First-principles data

Q: What does r2SCAN give for the (210) face of GaNb3O9 in Pmc2_1, no. 26 (terminated by 2 O over O)?
A: The surface energy is 0.7 J/m².

Q: What does r²SCAN+rVV10 give for the (101) face of Si3As4 in I-42m, no. 121?
A: The surface energy is 1.0 J/m².

Q: What does r²SCAN+rVV10 give for the (116) surface of CuIn2AsTe2 in I-4m2 (ending in Te over CuIn2As)?
A: The surface energy is 0.5 J/m².

Q: What does r2SCAN give for the (100) face of BaHg2(AsO4)2 in P2_1/c, no. 14?
A: The surface energy is 0.5 J/m².

Task: estimate the LDA result for the (010) face of Sn2Si3C4Ge in Imm2, no. 44 (t_film = 6.9 Å) (remark: doubtful: it includes the strain energy of another functional's geometry).
Answer: surface energy 1.4 J/m²

Task: estimate the r2SCAN result for the (10-10) face of TaMo2N3 in P-31m, no. 162 (t_film = 4.3 Å).
Answer: surface energy 2.8 J/m²

Q: What does r2SCAN give for the (100) face of La2W2Si2C in C2/m, no. 12 (terminated by a half layer of C over La)?
A: The surface energy is 1.9 J/m².

Task: estimate the PBEsol result for the (001) surface of YZrRu in Pnma.
Answer: surface energy 1.4 J/m²